| Crystal | Space group | System | Method | Cleaving energy [J/m^2] |
|---|---|---|---|---|
| CuC4N2H4Cl2 | C2/m | two-dimensional structure, layer count 1 | r²SCAN+D3(BJ)-ATM | 0.29 |
| titanium tin selenide (TiSn4Se10) | C2/m | two-dimensional structure, 2 monolayers | r²SCAN+D3(BJ) | 0.32 |
| ThNI | P4/nmm | sheet, 2 layers | rVV10 | 0.36 |
| In5GaSe3S3 | Cm | two-dimensional structure, 2 monolayers | r²SCAN+D3(BJ) | 0.27 |
| PH4Br (phosphonium bromide) | P4/nmm | two-dimensional structure, 2 monolayers | r²SCAN+D3(BJ) | 0.96 |
| ScSb3Se4Te2 | Pm | two-dimensional structure, layer count 1 | r²SCAN+D3(BJ) | 0.37 |
| ScSb5Se3Te6 | Cm | two-dimensional structure, 2 monolayers | rVV10 | 0.41 |
| Nb2Sn3S6Se4 | Cm | two-dimensional structure, layer count 1 | r²SCAN+D3(BJ) | 0.32 |
| thallium copper selenide (TlCuSe) | P4/nmm | two-dimensional structure, layer count 1 | rev-vdW-DF2 | 0.38 |
| CoSeBr | C2/m | two-dimensional structure, 2 monolayers | r²SCAN+rVV10 | 0.30 |
| PtTa2S6 | C2/m | sheet, 1 layer | rev-vdW-DF2 | 0.45 |
| GaBNP | C2/m | two-dimensional structure, 5 monolayers | HSE06+D3 | 0.36 |
| NbSn3S8 | C2/m | sheet, 1 layer | optB88-vdW | 0.39 |
| Hf4ZrSTe9 | Cm | two-dimensional structure, 2 monolayers | r²SCAN+D3(BJ)-ATM | 0.28 |
| As2S2Se | P21/c | two-dimensional structure, 2 monolayers | r²SCAN+D3(BJ) | 0.35 |
| tungsten rhenium selenide (WReSe4) | Pmmn | two-dimensional structure, 2 monolayers | rVV10 | 0.50 |
| Zr3S5Te | P31m | two-dimensional structure, layer count 1 | PET-MAD-S 1.6+D3(BJ) (machine-learned potential) | 0.33 |
| BiAsSe3 | R3m | two-dimensional structure, layer count 1 | r²SCAN+rVV10 | 0.32 |
| TaSe3 (tantalum triselenide) | P21/m | two-dimensional structure, 2 monolayers | r²SCAN+D3(BJ) | 0.46 |
| KOsOBr4 | C2/m | two-dimensional structure, layer count 1 | rVV10 | 0.31 |
| Te2As2S | R-3m | two-dimensional structure, 3 monolayers | r²SCAN+D3(BJ) | 0.36 |
| rhombohedral chromium(III) chloride | R-3 | two-dimensional structure, 2 monolayers | rev-vdW-DF2 | 0.23 |
| Pt3SeS5 | Cm | two-dimensional structure, 2 monolayers | rVV10 | 0.52 |
| hafnium niobium tin sulfide (Hf2NbSnS8) | P2/m | two-dimensional structure, layer count 1 | r²SCAN+D3(BJ) | 0.34 |
| platinum indium fluoride (PtInF6) | C2/m | two-dimensional structure, layer count 1 | optB88-vdW | 0.48 |
| AsSe2 | C2 | two-dimensional structure, 2 monolayers | rVV10 | 0.43 |
| Hf2TaSe3Te3 | Cm | two-dimensional structure, layer count 1 | r²SCAN+D3(BJ) | 0.36 |
| vanadium platinum selenide (VPtSe4) | C2/m | two-dimensional structure, 2 monolayers | r²SCAN+D3(BJ) | 0.49 |
| tantalum tungsten sulfide (TaWS4) | Pmmn | two-dimensional structure, layer count 1 | rVV10 | 0.47 |
| WMo4S4Se6 | Cm | two-dimensional structure, 2 monolayers | rVV10 | 0.47 |
| NbTe2 (niobium ditelluride) | P63/mmc | two-dimensional structure, layer count 1 | rVV10 | 0.56 |
| NiSe (nickel selenide) | P-3m1 | two-dimensional structure, 2 monolayers | rVV10 | 0.49 |